[r2SCAN+rVV10] AgMgSe4Zn2 (space group I-42m) (remark: elastically unstable): D_calc = 5.00 g/cm^3
[r2SCAN+rVV10] tungsten ditelluride (space group P-6m2) (remark: elastically unstable): D_calc = 8.59 g/cm^3 [experiment: WTe2 (orthorhombic, Pmn21): density = 9.43 g/cm³ (298 K)]
[r²SCAN] Fe-B-Mo metallic glass (22 at.% B and 7 at.% Mo, balance Fe) (remark: a learned potential made the glass): material density = 7.536 g/cm^3, average coordination number Z = 12.095, average bond length d_avg = 2.488 Å, energy of formation from the elements = 0.042 eV per atom
[r²SCAN] CaCoGe (space group P4/nmm): D_calc = 4.98 g/cm^3, E_compound − E_competing phases = 73 meV atom⁻¹, cohesive energy (E_coh) = 3.99 eV per atom, N(E_F) = 0.49 per eV per atom
[a learned potential] a-SiMgON (30.4 at.% Si, 7.1 at.% Mg, 51.2 at.% O and 11.2 at.% N): mass density ρ_m = 2.523 g/cm^3, number density n = 75.793 atoms/nm³, mean cation coordination number = 4.126
[r²SCAN] Au6CuIn2Pd (space group P3m1), 1 + 1 superlattice: D_calc = 13.43 g/cm^3, mean NN distance = 2.690 Å, a-axis length = 4.483 Å, c lattice constant = 11.24 Å, mean Cu–neighbor distance (11 nearest neighbors) = 2.925 Å, mean Pd–neighbor distance (11 nearest neighbors) = 2.987 Å
[r2SCAN+rVV10] amorphous hafnium tantalum zirconium oxide (Hf0.76Ta0.17Zr0.07O2.085) (remark: a learned potential made the glass): material density = 9.021 g/cm^3, elastic modulus = 142.889 GPa, mean cation coordination number = 6.378, average bond length d_avg = 2.087 Å, energy of formation from the elements = -3.597 eV per atom
[r2SCAN+rVV10] Pb4Se5Sn (space group R-3m): D_calc = 7.82 g/cm^3, E_compound − E_competing phases = 10 meV atom⁻¹, cohesive energy (E_coh) = 3.56 eV per atom
[PBEsol] tin (space group Cmce): D_calc = 7.466 g/cm^3, mean NN distance = 3.175 Å, a-axis length = 10.36 Å, cell parameter along the b axis = 6.447 Å, c lattice constant = 6.324 Å, average distance from the Sn site to the atoms in its nearest-neighbour shell = 3.284 Å [experiment: Sn (A5, I41/amd): density = 7.3 g/cm³ (298 K)]
[HSE06] Cu2Nb2O7 (space group C2/m): D_calc = 4.739 g/cm^3, mean NN distance = 1.853 Å, a-axis length = 6.859 Å, cell parameter along the b axis = 8.447 Å, c lattice constant = 5.391 Å, β (conventional cell) = 107.6 °
[r2SCAN+rVV10] HgO2Pt (space group C2/m): D_calc = 12.17 g/cm^3, E_compound − E_competing phases = 155 meV atom⁻¹, cohesive energy (E_coh) = 3.55 eV per atom
[r2SCAN+rVV10] AgAl3 (space group Pm-3m): D_calc = 4.79 g/cm^3, cohesive energy (E_coh) = 3.52 eV per atom, N(E_F) = 0.318 per eV per atom
[r²SCAN] Cd3Pt2Tb3 (space group P-62m): D_calc = 10.85 g/cm^3, E_compound − E_competing phases = -11 meV atom⁻¹, N(E_F) = 0.59 per eV per atom
[r²SCAN] NNb2Ti (space group P4/nmm): D_calc = 7.31 g/cm^3, E_compound − E_competing phases = 127 meV atom⁻¹, cohesive energy (E_coh) = 6.44 eV per atom, N(E_F) = 0.61 per eV per atom
[r²SCAN] Al2AsBeInSe4 (space group P1): D_calc = 4.36 g/cm^3, E_compound − E_competing phases = 37 meV atom⁻¹, cohesive energy (E_coh) = 3.75 eV per atom
[r2SCAN+rVV10] tellurium disulfide (space group Pbcn) (remark: elastically unstable): D_calc = 3.71 g/cm^3
[PBEsol] CdN2 (space group P6/mmm): D_calc = 4.581 g/cm^3, mean NN distance = 1.667 Å, a-axis length = 2.973 Å, c lattice constant = 6.649 Å, average Cd-site bond length (10 nearest neighbors) = 3.114 Å
[r²SCAN] CuLiP (space group P4/nmm): D_calc = 4.02 g/cm^3, E_compound − E_competing phases = 37 meV atom⁻¹, cohesive energy (E_coh) = 3.41 eV per atom, N(E_F) = 0.33 per eV per atom
[r²SCAN] Cu9Ga2La (space group I41/amd): D_calc = 8.36 g/cm^3, E_compound − E_competing phases = 35 meV atom⁻¹, cohesive energy (E_coh) = 3.89 eV per atom, N(E_F) = 0.46 per eV per atom
[r²SCAN] Mo-Si metallic glass (37 at.% Si, balance Mo) (remark: a learned potential made the glass): material density = 7.97 g/cm^3
[r²SCAN] Mn2FeGe3 (space group Cmmm): D_calc = 7.14 g/cm^3, E_compound − E_competing phases = 54 meV atom⁻¹, cohesive energy (E_coh) = 3.87 eV per atom, N(E_F) = 0.38 per eV per atom
[PBEsol] In2CN2O2 (space group P-3m1): D_calc = 5.732 g/cm^3, mean NN distance = 1.738 Å, a-axis length = 3.499 Å, c lattice constant = 8.241 Å, average In-site bond length (7 nearest neighbors) = 2.296 Å
[HSE06+D3] SSeZr (space group P21/m): D_calc = 4.519 g/cm^3, mean NN distance = 2.591 Å, a-axis length = 6.213 Å, cell parameter along the b axis = 3.718 Å, c lattice constant = 6.435 Å, β (conventional cell) = 90.79 °
[r²SCAN] NbO6V2 (space group P42/mnm): D_calc = 5.088 g/cm^3, mean NN distance = 1.946 Å, a-axis length = 4.600 Å, c lattice constant = 8.970 Å, average V-site bond length (6 nearest neighbors) = 1.961 Å